Calculated properties

- Tl2UO6 [P321], (10-10) surface: DFT (r2SCAN) surface energy 0.68 J/m2
- Hf2Ni2Sn [P42/mnm]: DFT (r2SCAN) 11 component of the elastic stiffness tensor in Voigt notation 247 GPa, 12 component of the elastic stiffness tensor in Voigt notation 114 GPa, 13 component of the elastic stiffness tensor in Voigt notation 107 GPa, 33 component of the elastic stiffness tensor in Voigt notation 242 GPa, 44 component of the elastic stiffness tensor in Voigt notation 89.5 GPa, 66 component of the elastic stiffness tensor in Voigt notation 77.2 GPa
- monoclinic BaBiO3 [C2/m]: DFT (r2SCAN) energy above the hull (EAH) 0.0 meV atom⁻¹, cohesive energy Ec 4.56 eV atom⁻¹, crystallographic density Dx 7.90 g/cm³, energy of formation including the spin-orbit interaction -1.897 eV atom⁻¹ [lab value: BaBiO3 (orthorhombic): density 7.88 g/cm³]
- La4PdAg3 [Pmm2], neutral La interstitial, 32-atom cell, from the pure elements: DFT (r2SCAN) formation energy 1.49 eV
- Al6CuIrTi [P4mm, #99]: MS-PBEl mean atomic volume 17.5 Å³/atom
- RuHfTe [F-43m, #216]: DFT (r2SCAN) max. phonon frequency 255 cm-1, maximum longitudinal phonon frequency at the Gamma point 254 cm-1, average phonon wavenumber 155 cm-1, equivalent Debye temperature for the first phonon frequency moment 298 K, largest gap in the vibrational density of states (VDOS) 9 cm-1, zero-point energy 28.9 meV atom⁻¹
- inverse perovskite SnSr3O, under uniaxial strain of +0.8% in the [001] direction: DFT (PBEsol) mean atomic volume 26.5 Å³/atom
- Rb3AgF6 [P21/c]: hybrid DFT (HSE06) computed E_gap 3.08 eV
- Mg2CaN2 [P-3m1, #164], Ca_{i} center, growth conditions giving the lowest defect formation energy: r2SCAN with HSE06 band edges (remark: further charges may be stable) E_form at the VBM (q = +1) 3.94 eV, E_form at the VBM (q = 0) 7.18 eV
- Nb3VS8 [R-3m]: r2SCAN+rVV10 mean Bader charge on niobium atoms 1.90 e, mean Bader charge on vanadium atoms 1.50 e, mean Bader charge on sulfur atoms -0.90 e
- R-3m Ba2PCl(0001) on Pnma BiF3(101): r2SCAN+rVV10 work of interfacial separation 0.586 J/m2, shortest nearest-neighbour distance across the interface 2.58 Å, potential step due to the interface dipole 0.163 eV
- Ba4CuAgSi6 [Fmm2]: SevenNet-0 (machine-learned potential) E_f -0.47 eV atom⁻¹
- Hg2BiK3O6 [C2/m, #12]: DFT (r2SCAN) electron DOS mass mde 0.62 m0, CB effective density of states at 300 K 1.2e+19 cm⁻³, energy distance from the lowest conduction band to the next 2.37 eV, hole effective mass 2.8 m0, effective hole mass for density of states calculations 4.7 m0, VB effective density of states at 300 K 2.5e+20 cm⁻³
- La3Cu3BiSb3 [R3c], (10-11) surface: DFT (r2SCAN) surface energy 1.04 J/m2
- Rb3CsI4 [Cmmm, #65]: r2SCAN+rVV10 mean Bader charge on cesium atoms 0.80 e, mean Bader charge on rubidium atoms 0.83 e, mean Bader charge on iodine atoms -0.82 e
- Pu3NaBr8 [R-3m, #166]: r2SCAN+rVV10 E_f -1.86 eV atom⁻¹
- As4Se3 [Pnma, #62]: DD-RSH-CAM with spin-orbit coupling computed E_gap 2.39 eV
- stannite-type ZnCu2GeS4, Al_{Zn} center, growth conditions giving the lowest defect formation energy: r2SCAN with HSE06 band edges defect formation energy E^f for a mid-gap Fermi level 0.65 eV
- Sn2AuPd2 [P3m1, #156]: DFT (r2SCAN) bare plasma frequency ωpl 5.11 eV, r.m.s. Fermi speed 7.52 ×10⁵ m/s, interconnect figure of merit ρλ 16.2 ×10⁻¹⁶ Ω m², lowest Drude plasma frequency 4.05 eV, largest principal value of ωp 5.56 eV, best-axis ρλ 14.1 ×10⁻¹⁶ Ω m²
- Fe2MgO4 [Imma, #74]: hybrid DFT (HSE06) highest Fe on-site moment magnitude within atom-centered spheres 3.99 μB [lab value: Fe2MgO4 (spinel, Fd-3m): ordered moment 2.48 μB (for Fe, Fe3+ on octahedral B site, 14 mol% Mg on A sites, neutron diffraction)]
- ZrHg3Se2Br6 [P2_1/c, #14]: r2SCAN+rVV10 shifted to the HSE06 gap refractive index at 589 nm in a direction 16° from the a axis 2.42, n(589 nm) at 14° from c 2.55, real part of the refractive index for E ∥ b at 589 nm 2.56
- WLu2O6 [P2_12_12_1, #19], Cl_{O} center, Wyck. 4a, frac. coords. 0.18 0.64 0.82: r2SCAN with HSE06 band edges (+1/0) charge transition level above the VBM 3.92 eV, (+1/0) charge transition level below the CBM 1.05 eV
- orthorhombic perovskite NaSbO3: hybrid DFT (HSE06) computed direct gap Eg^dir 3.05 eV, computed energy gap including spin-orbit interaction 3.05 eV, crystallographic density Dx 5.68 g/cm³, energy above the convex hull of competing phases 71 meV atom⁻¹ [lab value: NaSbO3 (R-3): density 4.8 g/cm³ (powder, commercial grade, about 95% pure); NaSbO3 (ilmenite, R-3): band gap 3.6 eV]
- TmIn3 [Pm-3m]: DFT (r2SCAN) NN Tm–In separation 3.23 Å
- RbVO2(SO4)·3H2O [P2_1, #4], negative charge carriers (e⁻): HSE06 + SOC (remark: The electrons are so heavy that they may hop rather than move in bands, which the calculation assumes) thermopower S with 1e+18 carriers/cm³ at 900 K -800 uV/K, thermopower S with 1e+19 carriers/cm³ at 900 K -602 uV/K, thermopower S with 1e+20 carriers/cm³ at 900 K -403 uV/K, thermopower S with 1e+21 carriers/cm³ at 900 K -198 uV/K
- Fe2OF3 [Imma, #74]: r2SCAN+U shifted to the HSE06 gap static index of refraction (electronic only) 1.84, electronic dielectric constant 3.40, 589 nm refractive index 1.95, long-wavelength birefringence 0.226, Δn(589 nm) 0.323, optical absorption edge at 1 μm⁻¹ (direct transitions only) 2.79 eV
- Sr2BaTeSeS [P1, #1], 2/2 superlattice: vdW-DF-cx (remark: doubtful: it includes the strain energy of another functional's geometry) E_f -2.18 eV atom⁻¹
- PdRhSr6 [Amm2, #38]: r2SCAN+rVV10 per-atom electron population of the occupied Rh(4d) states 9.1, centroid of the occupied Rh 4d PDOS (EF = 0) -1.56 eV, per-atom electron population of the occupied Pd(4d) states 9.7, centroid of the occupied Pd 4d PDOS (EF = 0) -2.77 eV
- Rh3Tm2Ge5 [C2/c, #15]: DFT (r2SCAN) per-atom electron population of the occupied Tm(5d) states 2.1, centroid of the occupied Tm 5d PDOS (EF = 0) -2.98 eV, per-atom electron population of the occupied Rh(4d) states 8.4, centroid of the occupied Rh 4d PDOS (EF = 0) -3.21 eV, per-atom electron population of the occupied Ge(4s) states 1.3, centroid of the occupied Ge 4s PDOS (EF = 0) -9.31 eV
- CuCr2V [P4/nmm, #129]: DFT (r2SCAN) E_f 0.06 eV atom⁻¹
- PaRbN2 [R-3m, #166]: DFT (r2SCAN) energy above the hull (EAH) 0.0 meV atom⁻¹, cohesive energy Ec 5.53 eV atom⁻¹, crystallographic density Dx 7.56 g/cm³, energy of formation including the spin-orbit interaction -1.382 eV atom⁻¹
- SrMgAu2Ge [Imm2]: DFT (r2SCAN) imaginary part of the interband dielectric function at 3 eV 10, imaginary part of the interband dielectric function at 5 eV 5.4